Compound  Symmetry  Theory  Result
ordered Mg0.5Zn0.5O  #166  DFT-LDA  cell volume (hexagonal axes) 109.8 Å³; number of atoms in the cell 12
Bi3C2SbY8  #38  HSE06 hybrid DFT  cell volume (Z = 2) 735.3 Å³
BaPbZr2O6  Amm2  DFT (PBE)  cell volume (20 atoms) 299.8 Å³
hafnium tetraboride  #127  DFT (PBE)  cell volume 185.6 Å³; number of atoms in the cell 20; volume per atom 9.280 Å³
InGa2Al2Sb5  R3m  PET-MAD-S 1.6 (machine-learned potential)  cell volume (hexagonal axes, 30 atoms) 909.9 Å³
Al3InAs4 (aluminum indium arsenide)  #215  PBE+D3  cell volume 195.1 Å³; number of formula units Z 1
C3Ge2Si4Sn  #44  DFT-LDA  cell volume 314.2 Å³; number of formula units Z 2
calcium pyroantimonate  #227  r2SCAN meta-GGA  cell volume 1107 Å³; number of atoms in the cell 88
uranium diarsenide  #129  BEEF-vdW  cell volume (6 atoms) 132.7 Å³; volume per atom 22.11 Å³
CrGaS3 (chromium gallium sulfide)  #36  vdW-DF2  cell volume 424.6 Å³; number of formula units Z 4
Cu2InAlO4  P-3m1  r2SCAN meta-GGA  cell volume 94.00 Å³; number of atoms in the cell 8
Al5As2N2P  #160  PET-OMAD-S+D3(BJ) (machine-learned potential)  cell volume (hexagonal axes) 492.9 Å³; number of atoms in the cell 30
Cr2Mn3In  P4/mmm  r2SCAN meta-GGA  cell volume (6 atoms) 73.93 Å³; volume per atom 12.32 Å³
BiO5PPb  #2  r2SCAN meta-GGA  cell volume (16 atoms) 244.3 Å³
WAlO4 (tungsten aluminum oxide)  #65  HSE06 hybrid DFT  cell volume (Z = 2) 118.1 Å³
Cd6SeS3Te2  C2  BEEF-vdW  cell volume 733.5 Å³; number of atoms in the cell 24